Computed values

Compound  Space group  System  Method  Remark  Result
orthorhombic silver gallium disulfide  -  -  DFT (r2SCAN)  -  Vzz at the Ag nucleus 2.85 ×10²¹ V/m²; asymmetry parameter of the electric field gradient at Ag 0.39; Vzz at the Ga nucleus -0.88 ×10²¹ V/m²; asymmetry parameter of the electric field gradient at Ga 0.83; abs(CQ) for Ga 3.65 MHz; frequency of the uppermost Ga NQR line 2.02 MHz
tetragonal Ta2Au  I4/mmm  -  DFT (r2SCAN)  -  Vzz at the Ta nucleus -1.37 ×10²¹ V/m²; asymmetry parameter of the electric field gradient at Ta 0.00; abs(CQ) for Ta 105 MHz; frequency of the uppermost Ta NQR line 22.5 MHz
tetragonal TeO2(100) with a tetragonal TiAl(110) overlayer  -  -  r2SCAN+rVV10  this method failed a lab check: work of separation  interfacial work of separation 4.76 J m⁻²
tetragonal La2Pt3CuSb4  P-4m2  -  DFT (r2SCAN)  -  CIELAB lightness 77; CIELAB a* -3; CIELAB yellow-blue coordinate b* 1; C* 3
double perovskite Ba2EuNbO6  Fm-3m  -  DFT (r2SCAN)  -  average partial charge on barium by Bader partitioning 1.59 e; average partial charge on europium by Bader partitioning 2.05 e; average partial charge on niobium by Bader partitioning 2.87 e; average partial charge on oxygen by Bader partitioning -1.35 e
orthorhombic HoNiC2  Amm2  -  DFT (r2SCAN)  -  rigidity modulus 108 GPa; Young's modulus 269 GPa; Poisson ratio (ν) 0.24; crystallographic density Dx 8.67 g cm⁻³; inverse volume compressibility 164 GPa; universal elastic anisotropy index 0.39
orthorhombic Al2SnS4  Cccm  hole transport  HSE06 with spin–orbit coupling  -  maximum S²σ/τ at 300 K 8.3 ×10¹⁰ W/(m K² s); maximum S²σ/τ at 600 K 20 ×10¹⁰ W/(m K² s); maximum S²σ/τ at 900 K 30 ×10¹⁰ W/(m K² s)
WMoRuIr  Pmmm  neutral Ru-on-Mo antisite, 32-atom cell, from the pure elements  r2SCAN+SOC  doubtful: it includes the strain energy of another functional's geometry  E_form 0.00 eV
orthorhombic In2Ga3N5  Imm2  -  DFT (r2SCAN)  -  bulk modulus B 168 GPa
hexagonal MgMoN2  P-6m2  -  PET-OMAD-S (machine-learned potential)  -  isotropic aggregate VS 3.935 km/s; elastic Debye temperature θD 610.4 K
cubic Hf4Au4InGa3  P-43m  pressurized to 4 GPa  DFT (r2SCAN)  -  lowest optical-branch frequency at the BZ center (negative for an imaginary mode) 84.70 cm-1
cubic HgCd3Te4 (210)  P-43m  Hg (out of HgCd) termination above half a layer of Te, half a layer of Cd and 2 Te, from the bulk band edges  hybrid DFT (HSE06)  -  surface electron affinity (EA) 4.25 eV